DFT results

Crystal, Functional, Band offset VBM(ZnTe) − VBM(SrV2O6) [eV], Band offset CBM(ZnTe) − CBM(SrV2O6) [eV]
F-43m zinc telluride (110) deposited on Pnma strontium metavanadate (001), r2SCAN+rVV10 with HSE06 band edges, 3.31, 1.13